Calculated properties

formula, space group, method, remark, result
MnPt₆Zn, P4/mmm, r2SCAN, -, conventional cell volume (8 atoms) 119.0 Å³; volume per atom 14.88 Å³
LiRuF₆, R3̄, PBEsol, -, "volume of the unit cell (hexagonal axes, Z = 3) 318.2 Å³"
MgCd₂AsClI₂, Pm, r2SCAN+SOC, -, unit cell volume (Z = 1) 243.6 Å³; volume per atom 34.80 Å³
δ-NbN, -, PW91, -, volume of the conventional unit cell (8 atoms) 86.55 Å³
ordered Cd₀.₄Hg₀.₆Se, I4̄m2, r2SCAN, -, volume of the unit cell (20 atoms) 585.4 Å³
BaSrB2Se5, P1, PBEsol, -, unit cell volume (Z = 1) 263.3 Å³
BaCuFeAs₂, F222, PET-OMat-S (machine-learned potential), -, cell volume 422.8 Å³; number of atoms in the cell 20; volume per atom 21.14 Å³
K₂MnF₂Cl₄, I4/mmm, rMS-RPBEl, -, volume of the unit cell (18 atoms) 492.6 Å³
ZnInF₅, C2/c, r2SCAN, -, unit cell volume 390.3 Å³; number of atoms in the cell 28
Mg4PTe2Br, Pmm2, PBEsol, -, unit cell volume (8 atoms) 247.1 Å³; volume per atom 30.89 Å³
BaNd2ZnS5, I4/mcm, r2SCAN, -, volume of the conventional unit cell 849.6 Å³; number of atoms in the cell 36; volume per atom 23.60 Å³
CaYPTe, R3m, r2SCAN, -, conventional cell volume (hexagonal axes) 328.7 Å³; number of atoms in the cell 12; volume per atom 27.39 Å³
SnSi2, P3m1, MACE-MPA-0 (machine-learned potential), -, cell volume V (12 atoms) 299.5 Å³
In2GaAlSe6, P-6m2, r2SCAN, -, volume of the unit cell 245.9 Å³; number of formula units Z 1
ZrGe₃, Cmcm, PBEsol, -, cell volume V (Z = 4) 286.7 Å³
TiGeSi2O8, P3m1, LDA, -, unit cell volume 232.3 Å³; number of formula units Z 1
Y2InGaO6, R3, PBEsol, -, unit cell volume (hexagonal axes) 381.6 Å³; number of atoms in the cell 30
Pb3GeS4, R-3m, r2SCAN, -, "unit cell volume (hexagonal axes, 24 atoms) 596.3 Å³"
AgGa₃, Pm3̄m, r2SCAN+rVV10, -, unit cell volume 69.40 Å³; number of atoms in the cell 4
RhCo, P6̄m2, PBEsol, -, conventional cell volume (Z = 1) 24.55 Å³; volume per atom 12.27 Å³
ScPtIn, P6̄2m, r2SCAN+rVV10, -, conventional cell volume (Z = 3) 172.4 Å³
Ge, -, PBEsol, -, cell volume 182.5 Å³; number of atoms in the cell 8; volume per atom 22.82 Å³
BaSrAgAuO₄, P1̄, PBEsol, -, unit cell volume (Z = 1) 130.9 Å³
Ge₂SiO₆, C2, r2SCAN, -, unit cell volume 238.1 Å³; number of formula units Z 2
KLiTe, P4/nmm, WC, -, unit-cell volume (Z = 2) 176.7 Å³
CrIr₂, Fmmm, r2SCAN, -, volume of the conventional unit cell 159.7 Å³; number of atoms in the cell 12
Zr₄CuNi, I422, HSE06, -, unit cell volume (Z = 2) 224.2 Å³
zincblende HfC, F4̄3m, LDA, -, unit cell volume (Z = 4) 122.1 Å³
weissbergite (TlSbS2), P-1, revPBE+D3, D3 may have made this false, cell volume 445.3 Å³; number of formula units Z 4
Mn₄Co₈Sn₃Si, R3̄m, PBEsol, -, unit cell volume (hexagonal axes) 591.6 Å³; number of formula units Z 3; volume per atom 12.32 Å³
RbBeAsO₄, Pna2₁, r2SCAN, -, unit cell volume (28 atoms) 403.5 Å³; volume per atom 14.41 Å³
Ti₂CF₂ MXene, -, r2SCAN+rVV10, -, cell volume V (Z = 1) 55.50 Å³; volume per atom 11.10 Å³